Formula	Space group	System	Method	Remark	Result
LaCoAl6	P4/mmm	-	r2SCAN meta-GGA	-	principal component of the electric field gradient at the lanthanum site 9.95 ×10²¹ V/m²; EFG asymmetry parameter η at the La site 0.00; absolute value of eQV_zz/h at the lanthanum nucleus 49.6 MHz; highest La NQR frequency 10.6 MHz; principal component of the electric field gradient at the cobalt site 1.89 ×10²¹ V/m²; EFG asymmetry parameter η at the Co site 0.00
CdS$_{3}$Zn$_{2}$	Cc	-	GW (G0W0@PBEsol)	-	calculated E$_{g}$ 2.6 eV
Ac$_{2}$Mn$_{2}$O$_{7}$Ra	I4/mmm	-	HSE06 hybrid DFT	-	calculated E$_{g}$ (one spin channel) 4.70 eV
NiPdZn$_{2}$	P4/mmm	-	DFT (PBEsol)	-	heat of formation -0.4 eV/atom
Al$_{4}$Ga$_{3}$InP$_{8}$	R3m	-	HISS	-	calculated minimum vertical band gap 2.703 eV; hole effective mass (harmonic mean over directions) 0.391 m_0
Li2O2	Pnma	electrons	HSE06 with spin–orbit coupling	-	thermopower S with 1e+18 carriers/cm³ at 300 K -728 μV/K; thermopower S with 1e+19 carriers/cm³ at 300 K -529 μV/K; thermopower S with 1e+20 carriers/cm³ at 300 K -331 μV/K; thermopower S with 1e+21 carriers/cm³ at 300 K -139 μV/K
Au$_{3}$GaIn$_{2}$	C2/c	-	r2SCAN meta-GGA	-	interband ε$_{2}$ at 0.5 eV 128; interband ε$_{2}$ at 0.75 eV 61; interband ε$_{2}$ at 1 eV 46; interband ε$_{2}$ at 1.25 eV 43; interband ε$_{2}$ at 1.5 eV 32; interband ε$_{2}$ at 2 eV 19
Na$_{2}$Te (110)/tetragonal BaTiO$_{3}$ (110)	-	-	r2SCAN+rVV10	-	work per unit area to separate the interface into two free surfaces 0.937 J m-2; smallest cross-interface atomic separation 2.18 Å; interface dipole (ID) 0.0560 eV
PuCmFe$_{4}$	R-3m	-	r2SCAN meta-GGA	-	volume per atom 16 Å3/atom
CoFeP$_{4}$	P2/m	-	r2SCAN meta-GGA	-	C11 406 GPa; C12 138 GPa; C13 71.7 GPa; C22 241 GPa; C23 41.7 GPa; C33 461 GPa
KAuUTe3	Cmcm	-	r2SCAN+rVV10	-	magnetization M 0.0 Bohr magnetons per atom
CsF$_{8}$H$_{2}$Pt	P-1	-	r2SCAN meta-GGA	-	hull distance 17 meV per atom; cohesion energy 3.34 eV/atom; density 4.05 g/cc; formation energy with SOC -1.854 eV/atom
YNi2Sn	Fm-3m	-	r2SCAN meta-GGA	-	reflectance dip wavelength 400 nm; dip reflectance 35 %
CsRbSr2Bi2	P4mm	-	r2SCAN+rVV10	-	heat of formation -0.9 eV/atom
MgSiTeO6	P-31c	at 600 K	r2SCAN meta-GGA	-	κ$_{L}$ ∥ a (within one 100 nm grain) 6.6 W/mK; b-axis lattice thermal conductivity of a single 100 nm grain 6.6 W/mK; lattice thermal conductivity κ$_{L}$ of an individual 100 nm crystallite along the c axis 2.8 W/mK
gehlenite Al$_{2}$Ca$_{2}$O$_{7}$Si	-	-	r2SCAN meta-GGA	-	electron DOS effective mass 0.47 m_0; effective conduction band density of states (300 K) 8.1e+18 cm^-3; E$_{CB2}$ − E$_{CB1}$ 1.68 eV; m$_{h}$* 5.3 m_0; effective hole mass for density of states calculations 5.1 m_0; effective density of states for holes at T = 300 K 2.9e+20 cm^-3
Ag$_{2}$Ca$_{2}$O$_{5}$Si	P-1	-	r2SCAN meta-GGA	-	heat of formation -2.3 eV/atom
Cd$_{2}$SSe$_{3}$Zn$_{2}$	P3m1	-	DFT-LDA	without LO-TO splitting	highest-frequency Γ mode without LO–TO splitting 321 1/cm
Ga$_{2}$AsP (110)–Bi interface	-	-	r2SCAN with HSE06 band edges	this method failed a lab check: a barrier's change between two contacts on one III–V crystal; this method failed a lab check: a barrier's change between two nitrides or other such compounds on Si or Ge	n-type SBH 1.17 eV; p-type SBH 0.63 eV
Co(0001) on WO3(−101) (monoclinic tungsten trioxide structure)	-	-	r2SCAN+rVV10	-	interlayer distance at the interface 1.37 Å
defect chalcopyrite Ga$_{2}$Se$_{4}$Zn	-	-	Kwant, on bands from HSE06 with spin-orbit coupling	-	J$_{peak}$ (forward tunnelling) 1 log₁₀ of A/cm²; zero-bias tunnelling resistance-area product R$_{0A}$ -2.53 log₁₀ of Ω cm²; tunneling current density at 0.3 V reverse bias 2.7 log₁₀ of A/cm²
γ-N$_{4}$Sn$_{3}$	-	gallium-on-tin substitution, site 8a at 0.12 0.12 0.12	HSE06 hybrid DFT	-	trap level E$_{t}$ − E$_{v}$ (+3/-1) 0.45 eV; trap depth E$_{c}$ − E$_{t}$ (+3/-1) 1.19 eV
Cl$_{3}$GaNa	P2$_{1}$/c	-	r2SCAN+rVV10 shifted to the HSE06 gap	-	static refractive index n(0) 1.71; electronic dielectric constant 2.94; refractive index n (λ = 589 nm) 1.75; optical birefringence (λ → ∞) 0.033; double refraction for 589 nm light 0.036; Abbe value 31
EuNiSi$_{2}$	Cmcm	(001) surface plane, 6.0 Å film	HSE06 hybrid DFT	not the ground state	electronic DOS in a window of about ±0.2 eV centered on the Fermi energy 0.422 states/eV per atom; degree of spin polarisation around E$_{F}$ -15.44 %; largest single-site spin moment (m$_{max}$) 6.946 μ_B
Cl$_{5}$Cs$_{3}$Mn	I4/mcm	-	r2SCAN+U+rVV10	-	magnetization M 0.0 Bohr magnetons per atom
Pt2Si on Si(111), with segregated Cl	-	-	r2SCAN with HSE06 band edges	this method failed its lab check	n-type SBH 0.56 eV; p-type SBH 0.56 eV
CCaO$_{3}$-IIIb	P-1	-	r2SCAN meta-GGA	-	wavenumber of the most intense infrared band 1386 1/cm; infrared intensity I$_{IR}$ of the strongest IR-active phonon 825 km/mol; total intensity of the IR-active modes 3787 km/mol; ω$_{LO}$,max 1632 1/cm
AsO$_{6}$SbSr	P312	-	HSE06 hybrid DFT	-	optical transition energy (median) 11.97 eV
BaF$_{4}$Ge	P4/nmm	-	r2SCAN+rVV10	-	energy per unit area required to peel a layer from the bulk 18.9 meV Å⁻²; per-atom exfoliation energy 28 meV per atom; monolayer ionization energy 6.33 eV; monolayer EA 1.10 eV
Ba$_{4}$O$_{7}$Ru$_{2}$S	C2/m	-	HSE06 hybrid DFT	doubtful: a missing or small moment may come from starting with too little spin, or none	calculated E$_{g}$ 0.0 eV
OSeV	P3m1	-	r2SCAN+rVV10	metallic, and in good metals electrons carry most of the heat	bulk modulus divided by modulus of rigidity 2.66; compressional wave velocity 3.97 km/s; transverse acoustic velocity 1.99 km/s; average speed of sound 2.23 km/s; Debye temperature (Θ$_{D}$) 266 K; κ$_{ph}$,min 0.71 W/mK
Ba$_{0.238}$Sr$_{0.762}$TiO$_{3}$	Pm-3m	randomly substituted solid solution	r2SCAN meta-GGA	-	ΔH$_{mix}$ 1.5 meV per atom; regular-solution interaction parameter 0.040 eV per shared site; density 5.32 g/cc; relative volume of mixing ΔV$_{mix}$/V$_{Vegard}$ 0.7 %